Within r2SCAN, ordered ThSi0.5Ge0.5 in Pmc2_1, No. 26 is found to have a volume of the conventional unit cell (8 atoms) of 201.2 Å³ and a volume per atom of 25.15 Å³.

Within r2SCAN+rVV10, Sb3S4 in P21/m is found to have a volume of the conventional unit cell of 364.0 Å³, a number of atoms in the cell of 14 and a volume per atom of 26.00 Å³.

Within PET-OMAD-S (machine-learned potential), In5Ga3Te8 in C2 is found to have a volume of the conventional unit cell of 941.1 Å³ and a number of formula units Z of 2.

Within r2SCAN+rVV10, cubic antiperovskite Ca3GeO in Pm-3m is found to have a conventional cell volume of 103.0 Å³ and a number of atoms in the cell of 5.

Within PBEsol, PdPtBa2Si4 in Amm2, No. 38 is found to have a cell volume of 345.1 Å³ and a number of formula units Z of 2.

ordered Hf0.5Zr0.5O2 in Pc, No. 7 was studied in MACE-MPA-0 (machine-learned potential), where its unit cell volume equals 138.5 Å³, its number of atoms in the cell equals 12 and its volume per atom equals 11.54 Å³.

Within PET-OMAD-S (machine-learned potential), AlCN2 in P63/mmc is found to have a cell volume V (Z = 2) of 70.95 Å³.

Within RPBE, GaB2Sb3 in P3m1, No. 156 is found to have a unit cell volume (Z = 1) of 137.3 Å³ and a volume per atom of 22.88 Å³.